Computed values

Q: What does DFT (r2SCAN) give for the (100) surface of PtHg2 in P4/mmm (ending in Hg over PtHg and, on the other side, ending in PtHg over Hg)?
A: The average surface energy is 0.66 J m⁻² and the mean direction-averaged surface stress (tensile positive) is 1.4 N/m.

Q: What does DFT (r2SCAN) give for the (1 0 0) surface plane of AlIr₂Ni₂Ti₂Zn in P4̄m2 (terminated by TiNiIrAl over TiNiIrZn and, on the other side, terminated by TiNiIrZn over TiNiIrAl)?
A: The average surface energy is 2.37 J m⁻² and the mean direction-averaged surface stress (tensile positive) is 4.2 N/m.